Computed values

## SrBrI (space group P3m1)
optB88-vdW results
volume of the conventional unit cell: 122.9 Å³
number of atoms in the cell: 3